DFT results

1. rhombohedral ZnPtSr2 (#160): LDA min. optical phonon freq. at Γ (imag. as negative) 79.16 cm⁻¹
2. YNiAs (P63mc), on the lattice of YPdAs: HSE06 (remark: doubtful) min. optical phonon freq. at Γ (imag. as negative) 25.13 cm⁻¹
3. In3AlP2Sb2 (Pmm2), on the lattice of In3AlAs2Sb2: PET-OMat-S+D3(BJ) (machine-learned potential) min. optical phonon freq. at Γ (imag. as negative) 38.84 cm⁻¹
4. orthorhombic AlPtTa (#74): HSE06 min. optical phonon freq. at Γ (imag. as negative) 60.65 cm⁻¹
5. rhombohedral Bi4Se3 (#166): MACE-MPA-0+D3(BJ) (machine-learned potential) min. optical phonon freq. at Γ (imag. as negative) 15.28 cm⁻¹
6. MgY2Zn (P4/mmm): MACE-MPA-0 (machine-learned potential) min. optical phonon freq. at Γ (imag. as negative) 89.71 cm⁻¹
7. orthorhombic Ge2CN4 (#41), at the lattice parameters of Si2CN4: r2SCAN min. optical phonon freq. at Γ (imag. as negative) 74.91 cm⁻¹, relative permittivity ε_r (electronic contribution, averaged over directions) 3.841, long-wavelength refractive index n_∞ averaged over polarisation directions 1.960
8. orthorhombic GaIn2Sc2N5 (#71): PBEsol min. optical phonon freq. at Γ (imag. as negative) -79.35 cm⁻¹
9. 2H-WSe2 (#194), +2.25% (0001) biaxial strain: rev-vdW-DF2 min. optical phonon freq. at Γ (imag. as negative) 21.89 cm⁻¹
10. monoclinic In2BaTeSe3 (#5), -3% (100) biaxial strain: r2SCAN min. optical phonon freq. at Γ (imag. as negative) 32.03 cm⁻¹, relative permittivity ε_r (electronic contribution, averaged over directions) 6.364, long-wavelength refractive index n_∞ averaged over polarisation directions 2.523
11. hexagonal CuPtBa2Sb2 (#187): HSE06 min. optical phonon freq. at Γ (imag. as negative) 44.53 cm⁻¹
12. monoclinic Mo2Ti2C3 (#12), at the lattice parameters of Ti2Cr2C3: MACE-MPA-0 (machine-learned potential) min. optical phonon freq. at Γ (imag. as negative) 177.7 cm⁻¹
13. ZrPdCu (I4mm): PET-MAD-S 1.6 (machine-learned potential) min. optical phonon freq. at Γ (imag. as negative) 130.9 cm⁻¹
14. CaIrRhO6 (P312): MACE-MPA-0 (machine-learned potential) min. optical phonon freq. at Γ (imag. as negative) 140.9 cm⁻¹
15. In4AlP3Sb2 (Imm2): PET-OMat-S (machine-learned potential) min. optical phonon freq. at Γ (imag. as negative) 35.52 cm⁻¹
16. MAX-phase GaV2C: PBEsol min. optical phonon freq. at Γ (imag. as negative) 99.29 cm⁻¹
17. cubic AlScSr2O6 (#225): PBEsol min. optical phonon freq. at Γ (imag. as negative) 98.95 cm⁻¹, e-ph coupling constant 0.312, electronic MFP λ_e (T = 300 K) 4.276 nm
18. orthorhombic BiLi4K2Sb (#25), [001] axis strained by -2.25%, remaining dimensions unchanged: MACE-MPA-0 (machine-learned potential) min. optical phonon freq. at Γ (imag. as negative) 60.68 cm⁻¹
19. rhombohedral TlSbF6 (#166), +4.5% shear, axes [1-100] and [11-20]: PBEsol min. optical phonon freq. at Γ (imag. as negative) -31.48 cm⁻¹, relative permittivity ε_r (electronic contribution, averaged over directions) 2.466, long-wavelength refractive index n_∞ averaged over polarisation directions 1.570
20. rhombohedral PbGa2Br6 (#146), -4.5% (0001) biaxial strain: SevenNet-0+D3(BJ) (machine-learned potential) min. optical phonon freq. at Γ (imag. as negative) 17.44 cm⁻¹
21. trigonal InCdCrF6 (#149): r2SCAN min. optical phonon freq. at Γ (imag. as negative) 50.23 cm⁻¹
22. LaScSbTe (R3m): HSE06 min. optical phonon freq. at Γ (imag. as negative) 110.6 cm⁻¹
23. L12 SnPt3, +2% (001) biaxial strain: r2SCAN min. optical phonon freq. at Γ (imag. as negative) 69.36 cm⁻¹
24. trigonal Cu2Mg2Eu3P4 (#164): PBEsol min. optical phonon freq. at Γ (imag. as negative) 60.01 cm⁻¹
25. orthorhombic AlIn3As2Sb2 (#25), [010] axis strained by +3%, remaining dimensions unchanged: r2SCAN min. optical phonon freq. at Γ (imag. as negative) 40.42 cm⁻¹
26. tetragonal Ni2CoFe (#123), -1% (001) biaxial strain: MEAM (force field) min. optical phonon freq. at Γ (imag. as negative) 213.7 cm⁻¹
27. PbZnSSe (P63mc), at 2 GPa: r²SCAN+rVV10 min. optical phonon freq. at Γ (imag. as negative) 21.35 cm⁻¹
28. orthorhombic Co2V (#71), at the lattice parameters of WCo2: PET-OMat-S (machine-learned potential) min. optical phonon freq. at Γ (imag. as negative) 133.5 cm⁻¹
29. trigonal Sn2Pb3MgSe6 (#156): PET-OMat-S (machine-learned potential) min. optical phonon freq. at Γ (imag. as negative) 26.67 cm⁻¹
30. hexagonal MoN (#194), -0.5% uniaxial deformation along [0001]: MACE-MPA-0 (machine-learned potential) min. optical phonon freq. at Γ (imag. as negative) 106.7 cm⁻¹
31. rhombohedral WTa4 (#166), at the lattice parameters of V4W: PBEsol min. optical phonon freq. at Γ (imag. as negative) 171.9 cm⁻¹
32. C6H2F4O2 (P21/c), +3% biaxial strain in the (010) plane: rVV10 min. optical phonon freq. at Γ (imag. as negative) 46.20 cm⁻¹